{"compound": "TiPt2Al4", "space_group": "R-3m", "method": "DFT-HSE06", "calculated band gap [eV]": 0.00}
{"compound": "PdCrO4 (palladium chromium oxide)", "space_group": "Cmmm", "system": "all spins aligned parallel", "method": "DFT (LDA)", "calculated band gap [eV]": 0.00}
{"compound": "Ga3AsTeSe2", "space_group": "Cm", "method": "DFT-HSE06", "calculated band gap [eV]": 0.82}
{"compound": "SrTa4O11 (strontium tantalum oxide)", "space_group": "P6_322", "system": "under uniaxial strain of +2% in the [1-100] direction", "method": "HSE03", "calculated band gap [eV]": 4.76}
{"compound": "BaSrZrMnO6", "space_group": "F-43m", "system": "spin spiral with a rotation angle of 120°", "method": "DFT-HSE06", "calculated band gap [eV]": 3.63}
{"compound": "tribarium tungstate", "space_group": "C2/m", "method": "DFT-HSE06", "calculated band gap [eV]": 4.04}
{"compound": "Fe2As3 (iron arsenide)", "space_group": "R-3c", "method": "DFT-r2SCAN", "calculated band gap [eV]": 0.00}
{"compound": "Ni-Pd compound NiPd5", "space_group": "P4/mmm", "method": "DFT-HSE06", "calculated band gap [eV]": 0.00}